Simulation summary

At the MACE-MPA-0 (machine-learned potential) level, MnTiVO4 in Cm shows a volume of the unit cell of 159.0 Å³, a number of formula units Z of 2 and a volume per atom of 11.36 Å³. According to r²SCAN, Ba5Sn2 in Ibam has a volume of the unit cell (28 atoms) of 1242 Å³. According to r²SCAN, TiTaNbN3 in P3m1 has a volume of the unit cell (Z = 1) of 61.97 Å³ and a volume per atom of 10.33 Å³. At the MACE-MPA-0 (machine-learned potential) level, Ba4Si2N4Br2ICl in P1 shows a volume of the unit cell (14 atoms) of 402.7 Å³ and a volume per atom of 28.77 Å³.